Calculated properties

Formula, Symmetry, System, Method, Remark, Result
YSc3Se6, "P21/m, no. 11", "Mn at the Sc position, site 2e at 0.71 0.25 0.98", r2SCAN with HSE06 band edges, -, unpaired electrons (charge +1) 3; unpaired electrons (charge 0) 4; unpaired electrons (charge -1) 5
ZrSiO4, I41/amd, O vacancy, r2SCAN with HSE06 band edges, further charges may be stable, unpaired electrons (charge +2) 0.00; unpaired electrons (charge 0) 0.00; unpaired electrons (charge -1) 1; unpaired electrons (charge -2) 2
MgTeO4, "P2/c, no. 13", O self-interstitial, r2SCAN with HSE06 band edges, further charges may be stable, unpaired electrons (charge +1) 1; unpaired electrons (charge 0) 0.00
Cs2GeCl6, "Fm-3m, no. 225", Al at the Ge position, r2SCAN+rVV10 with HSE06 band edges, -, unpaired electrons (charge +1) 0.00; unpaired electrons (charge 0) 1; unpaired electrons (charge -1) 0.00
8H-ZnS, -, "In at the Zn position, site 2b at 1/3 2/3 0.75", r2SCAN with HSE06 band edges, further charges may be stable, unpaired electrons (charge +1) 0.00; unpaired electrons (charge 0) 1
zircon-type LuVO4, I41/amd, F on O's site, r2SCAN with HSE06 band edges, further charges may be stable, unpaired electrons (charge +1) 0.00; unpaired electrons (charge 0) 1
HfAs2O7, "P21/c, no. 14", As self-interstitial, r2SCAN with HSE06 band edges, further charges may be stable, unpaired electrons (charge +3) 0.00; unpaired electrons (charge +2) 1; unpaired electrons (charge +1) 0.00; unpaired electrons (charge -1) 0.00; unpaired electrons (charge -2) 1; unpaired electrons (charge -3) 0.00
Li8PbO6, "R-3, no. 148", H interstitial, r2SCAN with HSE06 band edges, further charges may be stable, unpaired electrons (charge +1) 0.00; unpaired electrons (charge 0) 1